Formula & Symmetry & Functional & Result \\
\hline
CsP2AtO8 & C2/m & DFT (r2SCAN) & 2p-projected electron count per O site in the occupied bands 5.0; DOS-weighted average of E − E$_{VBM}$ over occupied O 2p states -2.81 eV \\
monoclinic Zn$_3$Nb$_2$Y$_4$C$_3$ & C2/c, #15 & DFT (r2SCAN) & 4d-projected electron count per Y site in the occupied bands 2.1; Y 4d-band center vs. E$_F$ (occupied states) -1.97 eV; 4d-projected electron count per Nb site in the occupied bands 4.1; Nb 4d-band center vs. E$_F$ (occupied states) -2.51 eV; 3d-projected electron count per Zn site in the occupied bands 9.9; Zn 3d-band center vs. E$_F$ (occupied states) -7.06 eV \\
Ba6Bi2AsN & P21/c & r2SCAN+rVV10 & 4s-projected electron count per As site in the occupied bands 1.8; DOS-weighted average of E − E$_{VBM}$ over occupied As 4s states -8.72 eV; 4p-projected electron count per As site in the occupied bands 4.9; DOS-weighted average of E − E$_{VBM}$ over occupied As 4p states -0.84 eV; 2p-projected electron count per N site in the occupied bands 4.8; DOS-weighted average of E − E$_{VBM}$ over occupied N 2p states -0.95 eV \\
triclinic C$_5$H$_{10}$Cl$_2$CuN$_4$ & P-1, #2 & r2SCAN+rVV10 & 1s-projected electron count per H site in the occupied bands 0.7; DOS-weighted average of E − E$_{VBM}$ over occupied H 1s states -4.65 eV; 3p-projected electron count per Cl site in the occupied bands 5.5; DOS-weighted average of E − E$_{VBM}$ over occupied Cl 3p states -2.12 eV \\
orthorhombic Ir$_3$Y$_2$Si$_5$ & Ibam, #72 & DFT (r2SCAN) & 4d-projected electron count per Y site in the occupied bands 2.2; Y 4d-band center vs. E$_F$ (occupied states) -3.05 eV; 5d-projected electron count per Ir site in the occupied bands 8.1; Ir 5d-band center vs. E$_F$ (occupied states) -3.73 eV; 3p-projected electron count per Si site in the occupied bands 2.8; Si 3p-band center vs. E$_F$ (occupied states) -4.33 eV \\
rhombohedral FeBiO$_3$ & R3m, #160 & r2SCAN+U & 6s-projected electron count per Bi site in the occupied bands 1.7; DOS-weighted average of E − E$_{VBM}$ over occupied Bi 6s states -8.40 eV; 6p-projected electron count per Bi site in the occupied bands 1.4; DOS-weighted average of E − E$_{VBM}$ over occupied Bi 6p states -3.24 eV; 3d-projected electron count per Fe site in the occupied bands 5.7; DOS-weighted average of E − E$_{VBM}$ over occupied Fe 3d states -5.31 eV \\
orthorhombic MnCs$_2$S$_2$ & Ibam, #72 & r2SCAN+rVV10 & 5p-projected electron count per Cs site in the occupied bands 6.0; DOS-weighted average of E − E$_{VBM}$ over occupied Cs 5p states -8.72 eV; 3d-projected electron count per Mn site in the occupied bands 5.4; DOS-weighted average of E − E$_{VBM}$ over occupied Mn 3d states -2.16 eV; 3p-projected electron count per S site in the occupied bands 5.2; DOS-weighted average of E − E$_{VBM}$ over occupied S 3p states -1.96 eV \\
tetragonal Pd$_9$NbMg$_2$ & P4/mmm, #123 & DFT (r2SCAN) & 4d-projected electron count per Nb site in the occupied bands 4.0; Nb 4d-band center vs. E$_F$ (occupied states) -3.21 eV; 4d-projected electron count per Pd site in the occupied bands 9.4; Pd 4d-band center vs. E$_F$ (occupied states) -2.75 eV \\
InSnO2 & R-3m & DFT (r2SCAN) & 5p-projected electron count per Sn site in the occupied bands 1.8; Sn 5p-band center vs. E$_F$ (occupied states) -3.77 eV; 2p-projected electron count per O site in the occupied bands 4.9; O 2p-band center vs. E$_F$ (occupied states) -4.32 eV \\
orthorhombic PdNi$_3$Fe$_4$ & Pmma, #51 & DFT (r2SCAN) & 3d-projected electron count per Fe site in the occupied bands 6.7; Fe 3d-band center vs. E$_F$ (occupied states) -3.01 eV; 3d-projected electron count per Ni site in the occupied bands 8.8; Ni 3d-band center vs. E$_F$ (occupied states) -2.25 eV; 4d-projected electron count per Pd site in the occupied bands 9.3; Pd 4d-band center vs. E$_F$ (occupied states) -3.88 eV \\
monoclinic AlHf$_2$Ge & P2$_1$/m, #11 & DFT (r2SCAN) & 5d-projected electron count per Hf site in the occupied bands 3.2; Hf 5d-band center vs. E$_F$ (occupied states) -2.07 eV; 3p-projected electron count per Al site in the occupied bands 2.3; Al 3p-band center vs. E$_F$ (occupied states) -3.12 eV; 4s-projected electron count per Ge site in the occupied bands 1.2; Ge 4s-band center vs. E$_F$ (occupied states) -9.59 eV \\
triclinic C$_{12}$H$_{19}$Ga & P-1, #2 & r2SCAN+rVV10 & 1s-projected electron count per H site in the occupied bands 0.7; DOS-weighted average of E − E$_{VBM}$ over occupied H 1s states -5.00 eV \\
orthorhombic NiLa$_5$Ge$_2$ & Pbam, #55 & DFT (r2SCAN) & 5d-projected electron count per La site in the occupied bands 2.2; La 5d-band center vs. E$_F$ (occupied states) -1.55 eV; 4f-projected electron count per La site in the occupied bands 0.1; La 4f-band center vs. E$_F$ (occupied states) -1.29 eV; 3d-projected electron count per Ni site in the occupied bands 8.8; Ni 3d-band center vs. E$_F$ (occupied states) -2.23 eV \\
CsScH2As2O8 & P-1, triclinic & DFT (r2SCAN) & 4s-projected electron count per As site in the occupied bands 0.5; DOS-weighted average of E − E$_{VBM}$ over occupied As 4s states -8.31 eV; 4p-projected electron count per As site in the occupied bands 1.2; DOS-weighted average of E − E$_{VBM}$ over occupied As 4p states -4.40 eV; 2p-projected electron count per O site in the occupied bands 5.0; DOS-weighted average of E − E$_{VBM}$ over occupied O 2p states -2.14 eV \\
hexagonal GdRaSi$_4$N$_7$ & P6$_3$mc, #186 & DFT (r2SCAN) & 5d-projected electron count per Gd site in the occupied bands 1.4; DOS-weighted average of E − E$_{VBM}$ over occupied Gd 5d states -3.08 eV; 4f-projected electron count per Gd site in the occupied bands 7.1; DOS-weighted average of E − E$_{VBM}$ over occupied Gd 4f states -2.85 eV; 3p-projected electron count per Si site in the occupied bands 1.2; DOS-weighted average of E − E$_{VBM}$ over occupied Si 3p states -4.79 eV \\
Pu2Rh3Ga & R-3m & DFT (r2SCAN) & 6d-projected electron count per Pu site in the occupied bands 2.3; Pu 6d-band center vs. E$_F$ (occupied states) -2.90 eV; 5f-projected electron count per Pu site in the occupied bands 5.3; Pu 5f-band center vs. E$_F$ (occupied states) -1.29 eV; 4d-projected electron count per Rh site in the occupied bands 8.2; Rh 4d-band center vs. E$_F$ (occupied states) -2.61 eV \\
orthorhombic CrRb$_2$Cl$_3$F & Immm, #71 & r2SCAN+U+rVV10 & 4p-projected electron count per Rb site in the occupied bands 6.0; DOS-weighted average of E − E$_{VBM}$ over occupied Rb 4p states -11.28 eV; 3d-projected electron count per Cr site in the occupied bands 4.4; DOS-weighted average of E − E$_{VBM}$ over occupied Cr 3d states -2.32 eV; 3p-projected electron count per Cl site in the occupied bands 5.7; DOS-weighted average of E − E$_{VBM}$ over occupied Cl 3p states -3.92 eV \\
Hf4Ni3P8 & P-4m2 & DFT (r2SCAN) & 5d-projected electron count per Hf site in the occupied bands 3.2; Hf 5d-band center vs. E$_F$ (occupied states) -3.89 eV; 3d-projected electron count per Ni site in the occupied bands 8.9; Ni 3d-band center vs. E$_F$ (occupied states) -2.50 eV; 3p-projected electron count per P site in the occupied bands 3.6; P 3p-band center vs. E$_F$ (occupied states) -4.65 eV \\
monoclinic InCaF$_5$ & C2/c, #15 & DFT (r2SCAN) & 5s-projected electron count per In site in the occupied bands 0.4; DOS-weighted average of E − E$_{VBM}$ over occupied In 5s states -4.09 eV; 5p-projected electron count per In site in the occupied bands 0.5; DOS-weighted average of E − E$_{VBM}$ over occupied In 5p states -2.29 eV; 2p-projected electron count per F site in the occupied bands 5.7; DOS-weighted average of E − E$_{VBM}$ over occupied F 2p states -1.19 eV \\
tetragonal AlGa$_5$Ti$_4$ & P4/m, #83 & DFT (r2SCAN) & 3d-projected electron count per Ti site in the occupied bands 3.0; Ti 3d-band center vs. E$_F$ (occupied states) -1.54 eV; 4s-projected electron count per Ga site in the occupied bands 1.1; Ga 4s-band center vs. E$_F$ (occupied states) -6.70 eV; 4p-projected electron count per Ga site in the occupied bands 2.3; Ga 4p-band center vs. E$_F$ (occupied states) -3.50 eV \\
trigonal V$_{10}$Ge$_6$N & P-31m, #162 & DFT (r2SCAN) & 2p-projected electron count per N site in the occupied bands 4.1; N 2p-band center vs. E$_F$ (occupied states) -5.89 eV \\
tetragonal Sn$_3$Ni$_{12}$Ti & P4/mmm, #123 & DFT (r2SCAN) & 5p-projected electron count per Sn site in the occupied bands 3.0; Sn 5p-band center vs. E$_F$ (occupied states) -4.58 eV \\
Cu4Au3Ge & P4/mmm & DFT (r2SCAN) & 3d-projected electron count per Cu site in the occupied bands 9.8; Cu 3d-band center vs. E$_F$ (occupied states) -2.83 eV; 5d-projected electron count per Au site in the occupied bands 9.7; Au 5d-band center vs. E$_F$ (occupied states) -4.82 eV; 4s-projected electron count per Ge site in the occupied bands 1.7; Ge 4s-band center vs. E$_F$ (occupied states) -8.50 eV \\
orthorhombic CdAg$_2$GeS$_4$ & Pmn2$_1$, #31 & DFT (r2SCAN) & 4d-projected electron count per Ag site in the occupied bands 9.8; DOS-weighted average of E − E$_{VBM}$ over occupied Ag 4d states -3.03 eV; 4d-projected electron count per Cd site in the occupied bands 10; DOS-weighted average of E − E$_{VBM}$ over occupied Cd 4d states -8.39 eV; 4s-projected electron count per Ge site in the occupied bands 1.2; DOS-weighted average of E − E$_{VBM}$ over occupied Ge 4s states -10.61 eV \\
tetragonal PtFr$_3$O$_4$ & I4/mmm, #139 & DFT (r2SCAN) & 5d-projected electron count per Pt site in the occupied bands 7.4; DOS-weighted average of E − E$_{VBM}$ over occupied Pt 5d states -4.36 eV; 2p-projected electron count per O site in the occupied bands 5.0; DOS-weighted average of E − E$_{VBM}$ over occupied O 2p states -2.31 eV \\
Sc5Ga3Al & P63/mcm & DFT (r2SCAN) & 3p-projected electron count per Al site in the occupied bands 2.1; Al 3p-band center vs. E$_F$ (occupied states) -2.98 eV \\
triclinic C$_{12}$H$_{11}$Br$_2$NO$_4$ & P-1, #2 & r2SCAN+rVV10 & 2p-projected electron count per N site in the occupied bands 3.5; DOS-weighted average of E − E$_{VBM}$ over occupied N 2p states -5.47 eV; 4p-projected electron count per Br site in the occupied bands 5.0; DOS-weighted average of E − E$_{VBM}$ over occupied Br 4p states -2.14 eV \\
tetragonal NbFrF$_6$ & P4$_2$/mcm, #132 & DFT (r2SCAN) & 4d-projected electron count per Nb site in the occupied bands 2.2; DOS-weighted average of E − E$_{VBM}$ over occupied Nb 4d states -2.64 eV; 2p-projected electron count per F site in the occupied bands 5.5; DOS-weighted average of E − E$_{VBM}$ over occupied F 2p states -1.13 eV \\
monoclinic C$_7$H$_6$CoN$_4$ & C2/c, #15 & r2SCAN+rVV10 & 3d-projected electron count per Co site in the occupied bands 7.3; DOS-weighted average of E − E$_{VBM}$ over occupied Co 3d states -2.10 eV; 2p-projected electron count per C site in the occupied bands 2.8; DOS-weighted average of E − E$_{VBM}$ over occupied C 2p states -5.35 eV; 2p-projected electron count per N site in the occupied bands 3.4; DOS-weighted average of E − E$_{VBM}$ over occupied N 2p states -5.03 eV \\
tetragonal SnLaOTe$_2$ & P4/nmm, #129 & r2SCAN+rVV10 & 5p-projected electron count per Te site in the occupied bands 4.4; Te 5p-band center vs. E$_F$ (occupied states) -2.11 eV \\
orthorhombic In$_2$Cu$_2$Ti$_3$ & Cmmm, #65 & DFT (r2SCAN) & 5p-projected electron count per In site in the occupied bands 2.6; In 5p-band center vs. E$_F$ (occupied states) -3.04 eV \\
monoclinic NbCoRbS$_3$ & P2$_1$/m, #11 & DFT (r2SCAN) & 4p-projected electron count per Rb site in the occupied bands 6.0; Rb 4p-band center vs. E$_F$ (occupied states) -11.99 eV; 3d-projected electron count per Co site in the occupied bands 7.7; Co 3d-band center vs. E$_F$ (occupied states) -2.36 eV; 4d-projected electron count per Nb site in the occupied bands 4.0; 3p-projected electron count per S site in the occupied bands 4.7 \\